Computed values

crystal  space group  case  method  remark  result  measured
Ga6ON5  P3m1  -  DFT (PBEsol)  -  shear modulus 79 GPa; tensile modulus 205 GPa  -
Nd2(SO4)3  C2/c  -  r2SCAN meta-GGA  4f levels left out  energy above the hull (EAH) 0.0 meV/atom; density 4.00 g/cc  density 4.07 g/cm³ (monoclinic, single crystal, X-ray density, X-ray diffraction)
AlSc2N3  P-3m1  (0001) plane strained biaxially by +0.8%  DFT (PBEsol)  without LO-TO splitting  maximum zone-center phonon frequency (no LO-TO splitting) 691 cm^-1  -
melt-quenched amorphous Zr0.69Y0.31Ox  -  -  r2SCAN+rVV10  a learned potential made the glass  clamped-ion relative permittivity 4.44; relative permittivity εr (static) 23.5  -
M-type LuTaO4  C2/c  Lu on Ta's site  r2SCAN with HSE06 band edges  further charges may be stable  emission FWHM at 300 K for electron capture in charge state -1 0.61 eV  -
VAsO2Cl  P21/m  -  r2SCAN+U shifted to the HSE06 gap  -  long-wavelength index of refraction 2.02; high-frequency dielectric constant 4.10; RI at 589 nm 2.07; static electronic birefringence 0.136; birefringence at 589 nm 0.147; Abbe number 30  -
VBiO3  P2_1/c  -  r2SCAN+U  -  separation of the two highest valence bands in the VBM spin channel 0.14 eV  -
U2LaNa3Te6  C2/m  -  r2SCAN+rVV10  -  dNN(U–Te) 3.18 angstrom; dNN(La–Te) 3.22 angstrom; dNN(Na–Te) 3.22 angstrom  -